DFT results

Task: estimate the MACE-MPA-0 (machine-learned potential) result for Ta5Pt in Cmmm.
Answer: conventional cell volume (12 atoms) 213.3 Å³

Task: estimate the DFT-r2SCAN result for ThSe₂O₇ in P2₁/c.
Answer: conventional cell volume (40 atoms) 598.4 Å³ and volume per atom 14.96 Å³

Task: estimate the DFT (LDA) result for HfSn₂SiO₈ in C2/m.
Answer: conventional cell volume (Z = 2) 257.1 Å³

Q: What does DFT-HSE06 give for Y₂O₃ in R3̄c?
A: The conventional cell volume (hexagonal axes, Z = 6) is 434.3 Å³ and the volume per atom is 14.48 Å³.

Q: What does DFT-r2SCAN give for Y₂O₂ClBr in P4mm?
A: The conventional cell volume is 116.5 Å³ and the number of formula units Z is 1.

Task: estimate the DFT-r2SCAN result for Co₃YB₂ in P6/mmm.
Answer: conventional cell volume (Z = 1) 64.50 Å³

Q: What does DFT-PBEsol give for Cu₂MgO₃ in Pmmn?
A: The conventional cell volume (12 atoms) is 119.1 Å³.

Task: estimate the DFT-PBEsol result for SnIn₇Pt₄Rh₂ in Pm.
Answer: conventional cell volume 287.1 Å³ and number of formula units Z 1

Q: What does DFT-PBE give for GaCo₃Nd₃ in Cmcm?
A: The conventional cell volume is 572.3 Å³ and the number of atoms in the cell is 28.

Task: estimate the PET-MAD-S 1.6 (machine-learned potential) result for L12 Rh₃V.
Answer: conventional cell volume (Z = 1) 53.68 Å³

Q: What does PET-OMat-S+D3(BJ) (machine-learned potential) give for CdAsP in I212121?
A: The conventional cell volume (Z = 4) is 278.7 Å³ and the volume per atom is 23.23 Å³.

Task: estimate the SevenNet-0+D3(BJ) (machine-learned potential) result for BaAl2ZrO6 in R32.
Answer: conventional cell volume (hexagonal axes, 30 atoms) 326.9 Å³

Task: estimate the PET-MAD-S 1.6 (machine-learned potential) result for SnGe in F4̄3m.
Answer: conventional cell volume 232.6 Å³ and number of formula units Z 4

Q: What does BEEF-vdW give for BiAu₂In in Pmma?
A: The conventional cell volume (Z = 2) is 210.4 Å³.

Q: What does r2SCAN+U give for V₂ZnO₄ in I4₁/a?
A: The conventional cell volume is 297.6 Å³ and the number of formula units Z is 4.

Task: estimate the HSE06+D3 result for Zr2SSe3 in Pmn21.
Answer: conventional cell volume (12 atoms) 308.6 Å³

Q: What does r2SCAN+rVV10 give for WRuO₄N in P1̄?
A: The conventional cell volume is 308.8 Å³, the number of atoms in the cell is 28 and the volume per atom is 11.03 Å³.

Q: What does r2SCAN+U give for MoNi₃O₆ in C2?
A: The conventional cell volume (Z = 2) is 220.6 Å³.

Q: What does DFT-PBEsol give for Cr₃Ta₃Ge₂ in R32?
A: The conventional cell volume (hexagonal axes, 24 atoms) is 342.2 Å³.

Task: estimate the DFT-r2SCAN result for NiRu₂Mo₃ in P6̄m2.
Answer: conventional cell volume (Z = 1) 84.58 Å³ and volume per atom 14.10 Å³

Q: What does AM05 give for cubic InN?
A: The conventional cell volume is 127.6 Å³ and the number of atoms in the cell is 8.

Q: What does PET-OMAD-S (machine-learned potential) give for LaTe₂ in C2/m?
A: The conventional cell volume is 430.1 Å³ and the number of atoms in the cell is 12.

Task: estimate the r2SCANh result for hexagonal Ga₂S₃.
Answer: conventional cell volume (Z = 6) 657.0 Å³

Task: estimate the LAK result for WSnNa₂O₆ in R3̄.
Answer: conventional cell volume (hexagonal axes, Z = 3) 352.6 Å³